Simulation summary

| compound | space group | theory | result |
|---|---|---|---|
| Hf$_{4}$PtSi$_{5}$ | Cm | DFT (r2SCAN) | unit cell volume 329.8 Å³; number of formula units Z 2; volume per atom 16.49 Å³ |
| CsKRb$_{2}$Li$_{4}$Te$_{4}$ | I4mm | optPBE-vdW | unit cell volume 791.6 Å³; number of formula units Z 2 |
| Zn$_{3}$In$_{2}$N$_{4}$ | R$\bar{3}$m | DFT (r2SCAN) | unit cell volume (hexagonal axes) 766.8 Å³; number of formula units Z 6; volume per atom 14.20 Å³ |
| BeO | Pm$\bar{3}$n | PET-OMat-S (machine-learned potential) | unit cell volume 102.9 Å³; number of formula units Z 6 |
| MgSiO3 | Pbca | DFT (r2SCAN) | unit cell volume (Z = 16) 831.2 Å³; volume per atom 10.39 Å³ |
| Ca$_{2}$C$_{3}$ | I$\bar{4}$3d | DFT (r2SCAN) | unit cell volume 604.8 Å³; number of formula units Z 8; volume per atom 15.12 Å³ |
| RbCuZnS$_{2}$ | Cmme | PET-OMAD-S (machine-learned potential) | unit cell volume (Z = 4) 448.3 Å³ |
| ScIn$_{3}$Ga$_{6}$O$_{12}$N$_{2}$ | P3m1 | DFT (r2SCAN) | unit cell volume 273.8 Å³; number of formula units Z 1 |
| GaAl4PSb4 | R3m | MACE-MPA-0 (machine-learned potential) | unit cell volume (hexagonal axes, 30 atoms) 833.7 Å³; volume per atom 27.79 Å³ |
| ZrScAg5Hg | Amm2 | DFT (r2SCAN) | unit cell volume 303.0 Å³; number of atoms in the cell 16 |
| Cd$_{2}$MgS$_{2}$Te | Imm2 | DFT (LDA) | unit cell volume 310.9 Å³; number of formula units Z 2 |
| In$_{6}$Al$_{29}$P$_{36}$H$_{3}$ | P3m1 | DFT (r2SCAN) | unit cell volume (Z = 1) 1544 Å³ |